First-principles data

Bi6FeNb3O18 in P1; r2SCAN+U and HSE06; highest longitudinal piezoelectric constant e: 5.41 C/m2; largest longitudinal piezoelectric modulus d: 50.6 pC/N; largest shear component of the piezoelectric strain tensor: 93.1 pC/N; magnitude of dh: 43.1 pC/N; effective g33 along the optimum direction: 67.2 mV m/N; maximum thickness-mode electromechanical coupling coefficient k_t²: 33.5 %
2H epsilon-GaSe; r2SCAN+rVV10 and r2SCAN; highest longitudinal piezoelectric constant e: 0.15 C/m2; largest longitudinal piezoelectric modulus d: 2.0 pC/N; largest shear component of the piezoelectric strain tensor: 3.9 pC/N; magnitude of dh: 0.0 pC/N; effective g33 along the optimum direction: 21.1 mV m/N; maximum thickness-mode electromechanical coupling coefficient k_t²: 0.2 %
3R-WS2 in R3m; r2SCAN+rVV10 and r2SCAN; highest longitudinal piezoelectric constant e: 0.35 C/m2; largest longitudinal piezoelectric modulus d: 1.8 pC/N; largest shear component of the piezoelectric strain tensor: 3.6 pC/N; magnitude of dh: 1.7 pC/N; effective g33 along the optimum direction: 36.5 mV m/N; maximum thickness-mode electromechanical coupling coefficient k_t²: 0.4 %
ordered MgTe0.5S0.5 in P3m1; r2SCAN+rVV10 and r2SCAN; highest longitudinal piezoelectric constant e: 0.57 C/m2; largest longitudinal piezoelectric modulus d: 12.2 pC/N; largest shear component of the piezoelectric strain tensor: 17.9 pC/N; magnitude of dh: 2.1 pC/N; effective g33 along the optimum direction: 158 mV m/N; maximum thickness-mode electromechanical coupling coefficient k_t²: 6.0 %
Rb2Bi2(SeO3)3F2 in Cm; r2SCAN; highest longitudinal piezoelectric constant e: 2.14 C/m2; magnitude of dh: 16.7 pC/N; effective g33 along the optimum direction: 212 mV m/N; maximum thickness-mode electromechanical coupling coefficient k_t²: 26.6 %; maximum thickness-shear-mode (TSM) coupling coefficient k²: 62.0 %
Cu2Sc2O5 in Pna21; r2SCAN and HSE06; highest longitudinal piezoelectric constant e: 0.07 C/m2; largest longitudinal piezoelectric modulus d: 0.2 pC/N; largest shear component of the piezoelectric strain tensor: 0.4 pC/N; magnitude of dh: 0.5 pC/N; effective g33 along the optimum direction: 1.7 mV m/N; maximum thickness-mode electromechanical coupling coefficient k_t²: 0.0 %
MgAl2Te2Se2 in C2; r2SCAN+rVV10 and r2SCAN; highest longitudinal piezoelectric constant e: 0.18 C/m2; largest longitudinal piezoelectric modulus d: 3.3 pC/N; largest shear component of the piezoelectric strain tensor: 7.5 pC/N; magnitude of dh: 0.2 pC/N; effective g33 along the optimum direction: 46.0 mV m/N; maximum thickness-mode electromechanical coupling coefficient k_t²: 0.6 %
CrHfNbO6 in P42nm; r2SCAN+U and HSE06; highest longitudinal piezoelectric constant e: 0.40 C/m2; largest longitudinal piezoelectric modulus d: 1.2 pC/N; largest shear component of the piezoelectric strain tensor: 2.3 pC/N; magnitude of dh: 1.6 pC/N; effective g33 along the optimum direction: 4.8 mV m/N; maximum thickness-mode electromechanical coupling coefficient k_t²: 0.2 %
YNb3(PO4)6 in R3; r2SCAN; highest longitudinal piezoelectric constant e: 0.14 C/m2; largest longitudinal piezoelectric modulus d: 1.1 pC/N; largest shear component of the piezoelectric strain tensor: 2.1 pC/N; magnitude of dh: 1.8 pC/N; effective g33 along the optimum direction: 11.5 mV m/N; maximum thickness-mode electromechanical coupling coefficient k_t²: 0.2 %
Cu5Sc5O13 in P1; PBEsol+U; highest longitudinal piezoelectric constant e: 1.86 C/m2; largest longitudinal piezoelectric modulus d: 10.6 pC/N; largest shear component of the piezoelectric strain tensor: 17.3 pC/N; magnitude of dh: 8.2 pC/N; effective g33 along the optimum direction: 35.0 mV m/N; maximum thickness-mode electromechanical coupling coefficient k_t²: 5.1 %
Al5As2PSe3 in Pmm2; r2SCAN; highest longitudinal piezoelectric constant e: 0.16 C/m2; largest longitudinal piezoelectric modulus d: 2.1 pC/N; largest shear component of the piezoelectric strain tensor: 5.0 pC/N; magnitude of dh: 0.7 pC/N; effective g33 along the optimum direction: 26.8 mV m/N; maximum thickness-mode electromechanical coupling coefficient k_t²: 0.3 %
CaLaMnSnO6 in P1; r2SCAN+U and HSE06; highest longitudinal piezoelectric constant e: 0.21 C/m2; largest longitudinal piezoelectric modulus d: 1.6 pC/N; largest shear component of the piezoelectric strain tensor: 3.0 pC/N; magnitude of dh: 1.0 pC/N; effective g33 along the optimum direction: 9.0 mV m/N; maximum thickness-mode electromechanical coupling coefficient k_t²: 0.1 %